w-BN [P6_3mc] was studied in PBEsol+D3(BJ), where its volume of the unit cell (4 atoms) equals 23.44 Å³ and its volume per atom equals 5.861 Å³.
Within DFT (r2SCAN), Sc4NiSi5 [Pmmn] is found to have a volume of the unit cell of 335.2 Å³, a number of formula units Z of 2 and a volume per atom of 16.76 Å³.
Within DFT (r2SCAN), Sc2Te3 [R-3c] is found to have a volume of the unit cell (hexagonal axes) of 915.5 Å³ and a number of atoms in the cell of 30.
Ag2HgGeTeS3 [P1] was studied in DFT (PBEsol), where its volume of the unit cell equals 194.6 Å³ and its number of atoms in the cell equals 8.
Cs3TlF4 [R3m] was studied in DFT (r2SCAN), where its volume of the unit cell (hexagonal axes, Z = 3) equals 633.0 Å³.
chalcopyrite AgInS2 was studied in BEEF-vdW, where its volume of the unit cell equals 415.2 Å³, its number of atoms in the cell equals 16 and its volume per atom equals 25.95 Å³.
Y8Te3 [C2/m] was studied in DFT (r2SCAN), where its volume of the unit cell (Z = 8) equals 2645 Å³.
Within PBE0, Na2AgCl3 [Immm] is found to have a volume of the unit cell of 267.7 Å³ and a number of atoms in the cell of 12.
YMnRuGe2 [I-4m2] was studied in DFT (PBEsol), where its volume of the unit cell equals 168.2 Å³ and its number of atoms in the cell equals 10.
Within DFT (r2SCAN), RbRu2O6 [Fd-3m] is found to have a volume of the unit cell of 1022 Å³ and a number of formula units Z of 8.
Hf2NiAs [P2_1/m] was studied in DFT (r2SCAN), where its volume of the unit cell equals 136.3 Å³ and its number of formula units Z equals 2.
Within DFT (LDA), GaAs [P6_3/mmc] is found to have a volume of the unit cell (4 atoms) of 100.6 Å³.
Within MACE-MPA-0 (machine-learned potential), As2O2Se [I4/mmm] is found to have a volume of the unit cell (10 atoms) of 148.0 Å³ and a volume per atom of 14.80 Å³.
PbSnSe2 [P4/mmm] was studied in r2SCAN+SOC, where its volume of the unit cell (4 atoms) equals 112.7 Å³ and its volume per atom equals 28.18 Å³.
K2TiTaS4 [P6_3/mmc] was studied in DFT (r2SCAN), where its volume of the unit cell equals 325.0 Å³ and its number of formula units Z equals 2.
GaAlTe3 [Cmc21] was studied in MACE-MPA-0+D3(BJ) (machine-learned potential), where its volume of the unit cell (Z = 4) equals 568.8 Å³ and its volume per atom equals 28.44 Å³.
Within DFT (r2SCAN), CmScRh2 [P4/mmm] is found to have a volume of the unit cell (4 atoms) of 74.32 Å³ and a volume per atom of 18.58 Å³.
V2CP2 [C2/m] was studied in vdW-DF-cx, where its volume of the unit cell equals 115.3 Å³ and its number of formula units Z equals 2.
Within SevenNet-0 (machine-learned potential), ordered NaSe0.25S0.75 [P3m1] is found to have a volume of the unit cell (8 atoms) of 188.3 Å³.
FeZn [P4/mmm] was studied in SevenNet-l3i5 (machine-learned potential), where its volume of the unit cell equals 25.50 Å³, its number of atoms in the cell equals 2 and its volume per atom equals 12.75 Å³.
Ca23InPaW7O48 [P-1] was studied in r2SCANh, where its volume of the unit cell (80 atoms) equals 1033 Å³.
Fr2NaAlF6 [Fm-3m] was studied in r2SCAN+D4+SOC, where its volume of the unit cell (40 atoms) equals 665.9 Å³ and its volume per atom equals 16.65 Å³.
Within PET-OMat-S (machine-learned potential), CoNiCu3 [Cm] is found to have a volume of the unit cell (Z = 6) of 342.0 Å³ and a volume per atom of 11.40 Å³.
Within DFT (r2SCAN), Y2AuAg [Amm2] is found to have a volume of the unit cell (8 atoms) of 193.4 Å³.